According to DFT (r2SCAN), trigonal Mg$_{3}$Sc$_{2}$N$_{4}$ (P$\bar{3}$m1, #164) has a unit cell volume of 214.9 Å³ and a number of atoms in the cell of 18.

At the DFT (r2SCAN) level, hexagonal Al$_{3}$BC$_{3}$ (P6$_{3}$/mmc, #194) shows a cell volume (Z = 2) of 159.0 Å³.

According to HSE06+D3, monoclinic BClBrI (P2$_{1}$/m, #11) has a unit cell volume (Z = 2) of 293.9 Å³.

At the MACE-MPA-0 (machine-learned potential) level, tetragonal Li$_{2}$TlCl$_{3}$ (P$\bar{4}$m2, #115) shows a volume of the unit cell of 145.3 Å³ and a number of atoms in the cell of 6.

According to DFT (r2SCAN), triclinic Al$_{2}$ZrO$_{5}$ (P$\bar{1}$, #2) has a unit cell volume of 180.3 Å³ and a number of atoms in the cell of 16.

At the PET-OMat-S (machine-learned potential) level, orthorhombic Ni$_{3}$B (Pnma, #62) shows a conventional cell volume (16 atoms) of 150.2 Å³.

At the PBE+D3(BJ) level, corundum-type In2O3 (R-3c) shows a volume of the conventional unit cell (hexagonal axes) of 396.0 Å³ and a number of atoms in the cell of 30.

According to DFT (r2SCAN), cubic Ni$_{2}$VAl (Fm$\bar{3}$m, #225) has a unit-cell volume of 191.1 Å³ and a number of formula units Z of 4.

At the DFT (PBEsol) level, tetragonal InThTe (P4/nmm, #129) shows a unit-cell volume of 170.5 Å³ and a number of atoms in the cell of 6.

According to GAM, tetragonal In$_{2}$AsSb (I$\bar{4}$2d, #122) has a unit cell volume of 553.8 Å³, a number of formula units Z of 4 and a volume per atom of 34.61 Å³.

According to DFT (LDA), tetragonal BaRh$_{2}$AsP (I4mm, #107) has a volume of the unit cell of 196.4 Å³ and a number of formula units Z of 2.

According to DFT (PBEsol), fluorite-type CoSi$_{2}$ (Fm$\bar{3}$m, #225) has a unit cell volume (Z = 4) of 149.8 Å³.